Computed values

At the r2SCAN level, the (1 0 0) Heusler YAg2In surface (terminated by a half-occupied layer of Ag, with YIn beneath) shows a half the trace of the surface stress tensor (tensile positive) of 1.1 N/m.
At the r2SCAN level, the (0 1 0) La2Rh5B4 surface [#69] (terminated by a half-occupied layer of La2Rh, with 2 B beneath) shows a half the trace of the surface stress tensor (tensile positive) of 1.6 N/m.
At the r²SCAN+rVV10 level, the (1 0 0) TaTe4 surface [#130] (terminated by 2 Te, with Te beneath) shows a half the trace of the surface stress tensor (tensile positive) of -0.1 N/m.
According to r2SCAN, the (101) surface of Sr2IrN2 [I4/mmm] (ending in Sr over N) has a half the trace of the surface stress tensor (tensile positive) of 0.4 N/m.
According to r2SCAN, the (100) surface of ε-Ag3Sn [Pmmn] (ending in Ag3Sn over Ag3Sn) has a half the trace of the surface stress tensor (tensile positive) of 2.7 N/m.
At the r2SCAN level, the (0 0 1) HoPdGa surface [#62] (Ho-terminated, with Pd beneath) shows a half the trace of the surface stress tensor (tensile positive) of 1.8 N/m.
According to r2SCAN, the (1 1 0) ZrNbO4 surface [#109] (terminated by 2 O, with ZrNb beneath) has a half the trace of the surface stress tensor (tensile positive) of 0.7 N/m.
At the r2SCAN level, the (1 0 0) half-Heusler LiAlSi surface (terminated by a half-occupied layer of Si, with LiAl beneath) shows a half the trace of the surface stress tensor (tensile positive) of 0.1 N/m.
According to r2SCAN, the (1 1 0) Eu2GeB2O8 surface [#60] (terminated by O (out of GeO2), with GeO (out of GeO2) and BO beneath) has a half the trace of the surface stress tensor (tensile positive) of 0.9 N/m.
According to r2SCAN, the (1 0 1) monoclinic TiO surface (TiO-terminated, with TiO beneath) has a half the trace of the surface stress tensor (tensile positive) of 3.6 N/m.
At the r2SCAN level, the (0 0 1) LiSm2OsO6 surface [#14] (terminated by a half-occupied layer of Sm2O2, with 2 O, LiOs, 2 O, Sm2O2 and 2 O beneath) (remark: 4f levels left out) shows a half the trace of the surface stress tensor (tensile positive) of 0.8 N/m.
At the r2SCAN level, the (10-10) AlB2-type MnB2 surface (terminated by a half-occupied layer of Mn, with B beneath) shows a half the trace of the surface stress tensor (tensile positive) of 2.5 N/m.